First-principles data

Sr2MgBN3 (P4/mmm) was studied in PBEsol (remark: doubtful), where its average ε∞ equals 6.724 and its static refractive index n(0) averaged over directions equals 2.593. Within r2SCAN, Al4NAs2P (P3m1) is found to have a D_calc of 3.325 g/cm3, a mean nearest-neighbor separation of 2.217 Å, a cell parameter a of 3.766 Å, a cell length c of 12.31 Å and a mean distance between the Al site and its first-shell neighbors of 2.298 Å.